Simulation summary

We ran r2SCAN+D4 on LiAu2BiCl6 [R-3] and found that its formation energy from the elements is -0.91 eV atom⁻¹. When As2S2Se [R-3m] is calculated with rVV10, the formation energy from the elements is -0.14 eV atom⁻¹. We ran r²SCAN on C1 Mo2 Si2 Y2 [#12] and found that its formation energy from the elements is -0.67 eV atom⁻¹. We ran r2SCAN+rVV10 on ZnTiF6·6H2O [R-3] and found that its formation energy from the elements is -1.78 eV atom⁻¹. We ran r²SCAN on Cu2 O7 V2 [#15] and found that its formation energy from the elements is -1.83 eV atom⁻¹. When Ba1 Mg1 S1 Se1 [#25] is calculated with LDA, the formation energy from the elements is -1.76 eV atom⁻¹. We ran HSE on Ga2 Ir4 Mo1 W1 [#123] (remark: doubtful: it includes the strain energy of another functional's geometry) and found that its formation energy from the elements is -0.50 eV atom⁻¹. When Zr2PtSi [Amm2] is calculated with r²SCAN, the formation energy from the elements is -1.02 eV atom⁻¹. When Ge6 S1 Se6 Sn2 Te1 [#44] is calculated with BEEF-vdW, the formation energy from the elements is -0.25 eV atom⁻¹. We ran SevenNet-0 (machine-learned potential) on LaCuAs [P-6m2] and found that its formation energy from the elements is -1.00 eV atom⁻¹. We ran r²SCAN on Hf3Ni3Bi4 [I-43d] and found that its formation energy from the elements is -0.24 eV atom⁻¹. When Ba2 Ga2 N4 Zn1 [#14] is calculated with r²SCAN, the formation energy from the elements is -0.53 eV atom⁻¹. When tetradymite (Bi14Te13S8) [#148] is calculated with r2SCAN+rVV10, the formation energy from the elements is -0.33 eV atom⁻¹. When Lu2OsAl3 [R-3m] is calculated with r²SCAN, the formation energy from the elements is -0.59 eV atom⁻¹. We ran r2SCAN+rVV10 on Cd2 Li1 Te4 Y1 [#156] and found that its formation energy from the elements is -0.96 eV atom⁻¹. We ran MACE-MPA-0 (machine-learned potential) on Al2 In1 Mn1 [#139] and found that its formation energy from the elements is 0.07 eV atom⁻¹.